WMoS2Se2 in P-6m2, #187, iron substituting for molybdenum, x_Fe = 11.1% | rev-vdW-DF2 | net spin moment of the cell 2.007 μB | largest spin moment on one atom 1.297 μB
KSb5S8 in Pc, #7 | r²SCAN+rVV10 | lowest optical vibration 24 cm⁻¹ | highest vibration at Γ, with the longitudinal shift 358 cm⁻¹